## rhombohedral Y₂Bi₂Te₃ (R-3m)
r²SCAN+D4 results
net magnetic moment: 0.00 μB per formula unit

## orthorhombic Co₅AuSn₂ (Amm2)
PBEsol results
remark: another spin order may be lower
net magnetic moment: 4.65 μB per formula unit

## hexagonal Co₇Ag (P-6m2)
r²SCAN results
remark: another spin order may be lower
net magnetic moment: 12.40 μB per formula unit

## tetragonal ZrRuN₂ (P4/mmm)
PBE results
remark: another spin order may be lower
net magnetic moment: 0.53 μB per formula unit

## ThAsS (P4/nmm)
r²SCAN results
net magnetic moment: 0.00 μB per formula unit

## tetragonal Cu₂CoSnS₄ (I-42m)
r²SCAN results
net magnetic moment: 0.00 μB per formula unit

## trigonal MnF₂ (P-31m)
PBE results
net magnetic moment: 1.67 μB per formula unit

## orthorhombic MnRh₂ (Pnma)
r²SCAN results
net magnetic moment: 0.00 μB per formula unit

## Fe3Co2Ni5 (P2/m)
PBEsol results
remark: another spin order may be lower
net magnetic moment: 14.46 μB per formula unit

## trigonal Nb₃WMn₈ (P3m1)
r²SCAN results
net magnetic moment: 0.00 μB per formula unit

## Na2MgMn3O8 (R-3m)
LDA+U results
remark: another spin order may be lower
net magnetic moment: 9.00 μB per formula unit

## Ta2Mn2IrRh3 (Fmmm)
PBEsol results
remark: another spin order may be lower
net magnetic moment: 4.18 μB per formula unit